Calculations on Mg2Na3O6Sb(131) in C2/m, no. 12 with r²SCAN+rVV10 yield an E_vac − E_VBM of 4.83 eV. Calculations on Al6CoNb4Pt in P-3m1, no. 164 (-0.8% biaxial strain parallel to (0001)) with MACE-MPA-0 (machine-learned potential) yield a strain energy per atom of 1.926 meV per atom and a half-trace of the in-plane stress tensor (compression negative) of -2.534 GPa.